First-principles data

compound & space group & theory & net magnetic moment μ [μ_B/atom] \\
\hline
NaCa2GdTe4 & I4/mmm & r2SCAN & 0.00 \\